Calculated properties

r2SCAN+U predicts that Cs2MnSn3O8 (R3m) has an electric field gradient (EFG) Vzz at manganese nuclei of 5.54 ×10²¹ V/m², a manganese electric field gradient (EFG) asymmetry parameter of 0.00, a Mn NQCC (absolute value) of 44.2 MHz, a position of the highest-frequency peak in the manganese NQR spectrum of 13.3 MHz, an electric field gradient (EFG) Vzz at tin nuclei of 12.4 ×10²¹ V/m² and a tin electric field gradient (EFG) asymmetry parameter of 0.01.
r2SCAN meta-GGA gives IrZrMg (Pnma) an electric field gradient (EFG) Vzz at magnesium nuclei of -0.91 ×10²¹ V/m², a magnesium electric field gradient (EFG) asymmetry parameter of 0.74, a Mg NQCC (absolute value) of 4.36 MHz, a position of the highest-frequency peak in the magnesium NQR spectrum of 1.20 MHz, an electric field gradient (EFG) Vzz at zirconium nuclei of 2.24 ×10²¹ V/m² and a zirconium electric field gradient (EFG) asymmetry parameter of 0.27.
r2SCAN meta-GGA predicts that ZnMgCaF6 (P-31c) has an electric field gradient (EFG) Vzz at fluorine nuclei of -4.80 ×10²¹ V/m² and a fluorine electric field gradient (EFG) asymmetry parameter of 0.74.
r2SCAN meta-GGA predicts that SnMgLa2 (P4/mmm) has an electric field gradient (EFG) Vzz at lanthanum nuclei of 6.91 ×10²¹ V/m², a lanthanum electric field gradient (EFG) asymmetry parameter of 0.45, a La NQCC (absolute value) of 34.4 MHz, a position of the highest-frequency peak in the lanthanum NQR spectrum of 7.22 MHz, an electric field gradient (EFG) Vzz at magnesium nuclei of -1.01 ×10²¹ V/m² and a magnesium electric field gradient (EFG) asymmetry parameter of 0.00.
r2SCAN meta-GGA gives Cd2BaCs2O4 (C2/m) an electric field gradient (EFG) Vzz at cesium nuclei of -12.2 ×10²¹ V/m², a cesium electric field gradient (EFG) asymmetry parameter of 0.96, a Cs NQCC (absolute value) of 1.01 MHz, a position of the highest-frequency peak in the cesium NQR spectrum of 0.196 MHz, an electric field gradient (EFG) Vzz at barium nuclei of 14.6 ×10²¹ V/m² and a barium electric field gradient (EFG) asymmetry parameter of 0.34.
r2SCAN meta-GGA predicts that Ba2AgAu4Ge3 (P-4m2) has an electric field gradient (EFG) Vzz at barium nuclei of -1.99 ×10²¹ V/m², a barium electric field gradient (EFG) asymmetry parameter of 0.36, a Ba NQCC (absolute value) of 11.3 MHz, a position of the highest-frequency peak in the barium NQR spectrum of 5.78 MHz, an electric field gradient (EFG) Vzz at silver nuclei of 7.79 ×10²¹ V/m² and a silver electric field gradient (EFG) asymmetry parameter of 0.00.
r2SCAN meta-GGA gives Y2Sc4Al3N3 (C2/c) an electric field gradient (EFG) Vzz at yttrium nuclei of 2.60 ×10²¹ V/m² and an yttrium electric field gradient (EFG) asymmetry parameter of 0.08.
r2SCAN meta-GGA predicts that Pb3K4O8 (R-3m) has an electric field gradient (EFG) Vzz at lead nuclei of 27.0 ×10²¹ V/m² and a lead electric field gradient (EFG) asymmetry parameter of 0.38.
r2SCAN meta-GGA predicts that Cu3MgSr2Ge4 (P-4m2) has an electric field gradient (EFG) Vzz at strontium nuclei of 3.38 ×10²¹ V/m², a strontium electric field gradient (EFG) asymmetry parameter of 0.01, a Sr NQCC (absolute value) of 25.0 MHz, a position of the highest-frequency peak in the strontium NQR spectrum of 4.16 MHz, an electric field gradient (EFG) Vzz at magnesium nuclei of -0.47 ×10²¹ V/m² and a magnesium electric field gradient (EFG) asymmetry parameter of 0.00.
r2SCAN+rVV10 gives InNaI4 (P21/c) an electric field gradient (EFG) Vzz at sodium nuclei of 0.186 ×10²¹ V/m², a sodium electric field gradient (EFG) asymmetry parameter of 0.84, a Na NQCC (absolute value) of 0.467 MHz, a position of the highest-frequency peak in the sodium NQR spectrum of 0.260 MHz, an electric field gradient (EFG) Vzz at indium nuclei of -4.30 ×10²¹ V/m² and an indium electric field gradient (EFG) asymmetry parameter of 0.89.
r2SCAN+U gives LiNi2P3O10 (P21/m) an electric field gradient (EFG) Vzz at lithium nuclei of 0.29 ×10²¹ V/m², a lithium electric field gradient (EFG) asymmetry parameter of 0.54, a Li NQCC (absolute value) of 0.281 MHz, a position of the highest-frequency peak in the lithium NQR spectrum of 0.147 MHz, an electric field gradient (EFG) Vzz at nickel nuclei of -1.09 ×10²¹ V/m² and a nickel electric field gradient (EFG) asymmetry parameter of 0.94.
r2SCAN meta-GGA gives RhBiTe (Pmn21) an electric field gradient (EFG) Vzz at bismuth nuclei of 70.0 ×10²¹ V/m², a bismuth electric field gradient (EFG) asymmetry parameter of 0.19, a Bi NQCC (absolute value) of 714 MHz, a position of the highest-frequency peak in the bismuth NQR spectrum of 119 MHz, an electric field gradient (EFG) Vzz at rhodium nuclei of -1.50 ×10²¹ V/m² and a rhodium electric field gradient (EFG) asymmetry parameter of 0.35.
r2SCAN meta-GGA predicts that YGe2 (Cmmm) has an electric field gradient (EFG) Vzz at yttrium nuclei of -3.34 ×10²¹ V/m² and an yttrium electric field gradient (EFG) asymmetry parameter of 0.38.
r2SCAN+rVV10 predicts that SrKAsCl6 (P312) has an electric field gradient (EFG) Vzz at chlorine nuclei of 13.2 ×10²¹ V/m², a chlorine electric field gradient (EFG) asymmetry parameter of 0.27, a Cl NQCC (absolute value) of 26.1 MHz and a position of the highest-frequency peak in the chlorine NQR spectrum of 13.2 MHz.
r2SCAN meta-GGA gives PbLi2SiSe2S2 (C2) an electric field gradient (EFG) Vzz at silicon nuclei of 0.47 ×10²¹ V/m², a silicon electric field gradient (EFG) asymmetry parameter of 0.96, an electric field gradient (EFG) Vzz at selenium nuclei of 23.5 ×10²¹ V/m², a selenium electric field gradient (EFG) asymmetry parameter of 0.74, an electric field gradient (EFG) Vzz at sulfur nuclei of 10.1 ×10²¹ V/m² and a sulfur electric field gradient (EFG) asymmetry parameter of 0.57.